Nb5Ag (No. 65) by MACE-MPA-0 (machine-learned potential) → lowest optical phonon frequency at Γ (imaginary shown as negative) 73.82 cm^-1
Pd5Mn (No. 65) by HSE06 hybrid DFT → lowest optical phonon frequency at Γ (imaginary shown as negative) 119.0 cm^-1
C8H18N2O4 (No. 12), at a pressure of 6 GPa by PET-OMat-S+D3(BJ) (machine-learned potential) → lowest optical phonon frequency at Γ (imaginary shown as negative) -72.86 cm^-1
KIrSe2 (P-3m1) by MACE-MPA-0 (machine-learned potential) → lowest optical phonon frequency at Γ (imaginary shown as negative) 78.34 cm^-1
Ag2CdGeTe2Se2 (No. 5), biaxially strained by -1.5% in the (100) plane by DFT (PBEsol) → lowest optical phonon frequency at Γ (imaginary shown as negative) 26.78 cm^-1
Zr3Mg (No. 47), at the lattice parameters of Zr3Zn by HISS → lowest optical phonon frequency at Γ (imaginary shown as negative) 123.2 cm^-1
As2OSeS (P1), -1.6% biaxial strain in the (010) plane by PET-MAD-S 1.6+D3(BJ) (machine-learned potential) → lowest optical phonon frequency at Γ (imaginary shown as negative) 42.47 cm^-1
CaAgSi3 (No. 107) by DFT (PBEsol) → lowest optical phonon frequency at Γ (imaginary shown as negative) 92.28 cm^-1, ρ_ph(300 K) in the ab plane 17.04 μΩ cm, c-axis electron-phonon resistivity at 300 K 81.42 μΩ cm, total EPC strength λ 0.619, mean free path l_e of conduction electrons at 300 K 7.664 nm
V2Ir3Ga (P4/mmm) by HSE06 hybrid DFT → lowest optical phonon frequency at Γ (imaginary shown as negative) 67.45 cm^-1
PtSb2 (No. 225) by rev-vdW-DF2 → lowest optical phonon frequency at Γ (imaginary shown as negative) 107.9 cm^-1
Re3S5Te (No. 8) by r2SCAN+D3(BJ) → lowest optical phonon frequency at Γ (imaginary shown as negative) -72.29 cm^-1
MnAgF6 (R-3) by MACE-MPA-0 (machine-learned potential) → lowest optical phonon frequency at Γ (imaginary shown as negative) 31.91 cm^-1